rVV10 run on CO2 (space group Pa-3) finished: lowest optical phonon at the zone centre (negative if imaginary) = 73.05 cm⁻¹